BaMg<sub>2</sub>Si<sub>2</sub>O<sub>7</sub> (C2/c) | r²SCAN | avg. Bader vol. (Ba) 24.7 Å³ | avg. Bader vol. (Mg) 5.0 Å³ | avg. Bader vol. (Si) 2.8 Å³ | avg. Bader vol. (O) 16.8 Å³
La<sub>2</sub>AgAl<sub>4</sub>Si<sub>3</sub> (P-4m2) | r²SCAN | avg. Bader vol. (La) 22.9 Å³ | avg. Bader vol. (Ag) 23.8 Å³ | avg. Bader vol. (Al) 10.6 Å³ | avg. Bader vol. (Si) 29.0 Å³
PdAuZnAl (P4mm) | r²SCAN | avg. Bader vol. (Pd) 19.7 Å³ | avg. Bader vol. (Au) 22.0 Å³ | avg. Bader vol. (Zn) 11.7 Å³ | avg. Bader vol. (Al) 6.3 Å³
AcI<sub>2</sub>Br (Cmcm) | r2SCAN+rVV10 | avg. Bader vol. (Ac) 25.6 Å³ | avg. Bader vol. (I) 46.1 Å³ | avg. Bader vol. (Br) 39.4 Å³
RhPSe (Pca21) | r²SCAN | avg. Bader vol. (Rh) 15.4 Å³ | avg. Bader vol. (P) 15.1 Å³ | avg. Bader vol. (Se) 19.2 Å³
Rb<sub>2</sub>Au<sub>2</sub>Se<sub>3</sub> (C2/c) | r2SCAN+rVV10 | avg. Bader vol. (Rb) 28.6 Å³ | avg. Bader vol. (Au) 29.3 Å³ | avg. Bader vol. (Se) 32.9 Å³
La2Ni4GeSi3 (P-4m2) | r²SCAN | avg. Bader vol. (La) 19.8 Å³ | avg. Bader vol. (Ni) 14.6 Å³ | avg. Bader vol. (Ge) 16.4 Å³ | avg. Bader vol. (Si) 16.3 Å³
Ca<sub>3</sub>Zn<sub>2</sub>Si<sub>4</sub> (C2/m) | r²SCAN | avg. Bader vol. (Ca) 14.3 Å³ | avg. Bader vol. (Zn) 20.0 Å³ | avg. Bader vol. (Si) 26.3 Å³
SrNb<sub>10</sub>SiO<sub>19</sub> (P6<sub>3</sub>) | r²SCAN | avg. Bader vol. (Sr) 17.3 Å³ | avg. Bader vol. (Nb) 11.2 Å³ | avg. Bader vol. (Si) 2.8 Å³ | avg. Bader vol. (O) 12.9 Å³
Y<sub>2</sub>RuO<sub>6</sub> (P2<sub>1</sub>/c) | r²SCAN | avg. Bader vol. (Y) 12.3 Å³ | avg. Bader vol. (Ru) 9.0 Å³ | avg. Bader vol. (O) 13.6 Å³
C<sub>18</sub>H<sub>12</sub>CuIN<sub>6</sub>S<sub>2</sub> (P-1) | r2SCAN+rVV10 | avg. Bader vol. (Cu) 14.5 Å³ | avg. Bader vol. (C) 9.7 Å³ | avg. Bader vol. (N) 15.3 Å³ | avg. Bader vol. (H) 6.3 Å³ | avg. Bader vol. (S) 25.8 Å³ | avg. Bader vol. (I) 47.4 Å³
MnFe(PO<sub>4</sub>)<sub>2</sub> (P2<sub>1</sub>/m) | r2SCAN+U | avg. Bader vol. (Mn) 8.3 Å³ | avg. Bader vol. (Fe) 7.9 Å³ | avg. Bader vol. (P) 2.7 Å³ | avg. Bader vol. (O) 14.4 Å³
Sr<sub>2</sub>RhPt<sub>3</sub>Ga<sub>4</sub> (P-4m2) | r²SCAN | avg. Bader vol. (Sr) 17.6 Å³ | avg. Bader vol. (Rh) 21.0 Å³ | avg. Bader vol. (Pt) 26.2 Å³ | avg. Bader vol. (Ga) 14.9 Å³
Ba<sub>2</sub>Pt<sub>2</sub>Al (R-3m) | r2SCAN+rVV10 | avg. Bader vol. (Ba) 45.5 Å³ | avg. Bader vol. (Pt) 29.6 Å³ | avg. Bader vol. (Al) 8.3 Å³
HfMnAl (Imma) | r²SCAN | avg. Bader vol. (Hf) 16.8 Å³ | avg. Bader vol. (Mn) 18.0 Å³ | avg. Bader vol. (Al) 15.2 Å³
Ir<sub>2</sub>CoSi (Cmcm) | r²SCAN | avg. Bader vol. (Ir) 17.1 Å³ | avg. Bader vol. (Co) 9.9 Å³ | avg. Bader vol. (Si) 7.8 Å³
Zr<sub>3</sub>TiAs<sub>2</sub> (Immm) | r²SCAN | avg. Bader vol. (Zr) 16.7 Å³ | avg. Bader vol. (Ti) 13.0 Å³ | avg. Bader vol. (As) 24.8 Å³
Sc<sub>5</sub>Pd<sub>4</sub>Sn (P4/mmm) | r²SCAN | avg. Bader vol. (Sc) 11.3 Å³ | avg. Bader vol. (Pd) 25.1 Å³ | avg. Bader vol. (Sn) 31.4 Å³
SrCuW<sub>2</sub>O<sub>8</sub> (P-1) | r2SCAN+U | avg. Bader vol. (Sr) 17.7 Å³ | avg. Bader vol. (Cu) 11.2 Å³ | avg. Bader vol. (W) 9.1 Å³ | avg. Bader vol. (O) 14.5 Å³
RbLiPbCl<sub>6</sub> (P312) | r2SCAN+rVV10 | avg. Bader vol. (Rb) 28.7 Å³ | avg. Bader vol. (Li) 3.6 Å³ | avg. Bader vol. (Pb) 16.5 Å³ | avg. Bader vol. (Cl) 33.5 Å³
Na<sub>2</sub>BaS<sub>2</sub> (P-3m1) | r2SCAN+rVV10 | avg. Bader vol. (Na) 10.2 Å³ | avg. Bader vol. (Ba) 27.7 Å³ | avg. Bader vol. (S) 42.5 Å³
Th<sub>2</sub>Cd<sub>3</sub>Sn<sub>3</sub> (Pmmm) | r²SCAN | avg. Bader vol. (Th) 25.0 Å³ | avg. Bader vol. (Cd) 24.0 Å³ | avg. Bader vol. (Sn) 28.8 Å³
Sc4PdCu2In (R-3m) | r²SCAN | avg. Bader vol. (Sc) 11.8 Å³ | avg. Bader vol. (Pd) 28.3 Å³ | avg. Bader vol. (Cu) 22.3 Å³ | avg. Bader vol. (In) 28.6 Å³
K<sub>3</sub>RuH<sub>7</sub> (Fmm2) | r²SCAN | avg. Bader vol. (K) 21.3 Å³ | avg. Bader vol. (Ru) 17.5 Å³ | avg. Bader vol. (H) 9.8 Å³
Ca3Fe4Si4 (I-43m) | r²SCAN | avg. Bader vol. (Ca) 13.9 Å³ | avg. Bader vol. (Fe) 14.3 Å³ | avg. Bader vol. (Si) 24.5 Å³
Ti<sub>2</sub>GeSi<sub>3</sub> (Pmmn) | r²SCAN | avg. Bader vol. (Ti) 10.0 Å³ | avg. Bader vol. (Ge) 18.5 Å³ | avg. Bader vol. (Si) 16.5 Å³
BaPd5Sb3 (Cmcm) | r²SCAN | avg. Bader vol. (Ba) 27.9 Å³ | avg. Bader vol. (Pd) 19.7 Å³ | avg. Bader vol. (Sb) 22.9 Å³
Pt4GeSi3 (Pm) | r²SCAN | avg. Bader vol. (Pt) 19.6 Å³ | avg. Bader vol. (Ge) 13.3 Å³ | avg. Bader vol. (Si) 10.6 Å³
Sr2CrO5 (C2/m) | r²SCAN | avg. Bader vol. (Sr) 18.4 Å³ | avg. Bader vol. (Cr) 7.1 Å³ | avg. Bader vol. (O) 17.0 Å³
HfZr<sub>2</sub>Au<sub>4</sub>Sn<sub>4</sub> (I-42m) | r²SCAN | avg. Bader vol. (Hf) 15.4 Å³ | avg. Bader vol. (Zr) 15.6 Å³ | avg. Bader vol. (Au) 28.8 Å³ | avg. Bader vol. (Sn) 26.2 Å³
Sc4MnAl3 (Pmmm) | r²SCAN | avg. Bader vol. (Sc) 12.7 Å³ | avg. Bader vol. (Mn) 24.4 Å³ | avg. Bader vol. (Al) 26.5 Å³
Sc6SnSe3S2 (C2/m) | r²SCAN | avg. Bader vol. (Sc) 11.5 Å³ | avg. Bader vol. (Sn) 33.9 Å³ | avg. Bader vol. (Se) 29.8 Å³ | avg. Bader vol. (S) 26.0 Å³